intermetallic Pt3Cu4Au2 (C2/m, No. 12) by r2SCAN → mean imaginary part of the interband dielectric function from 800 to 2500 nm 46
Au1 Ge1 Te1 (P21/c, No. 14) by r²SCAN+rVV10 → mean imaginary part of the interband dielectric function from 800 to 2500 nm 31
La3 Sb1 Te2 (Immm, No. 71) by r²SCAN+rVV10 → mean imaginary part of the interband dielectric function from 800 to 2500 nm 1.2
zirconium niobium boride (ZrNb2B4) (Immm, No. 71) by r2SCAN → mean imaginary part of the interband dielectric function from 800 to 2500 nm 37
LiAu2 (Cmcm) by r2SCAN → mean imaginary part of the interband dielectric function from 800 to 2500 nm 34
intermetallic Ba2InGa4Al3 (P-4m2, No. 115) by r2SCAN → mean imaginary part of the interband dielectric function from 800 to 2500 nm 25
B1 Si3 Ta5 (P63/mcm, No. 193) by r2SCAN → mean imaginary part of the interband dielectric function from 800 to 2500 nm 47
Ba2Pd6SiSb (R-3m) by r2SCAN → mean imaginary part of the interband dielectric function from 800 to 2500 nm 21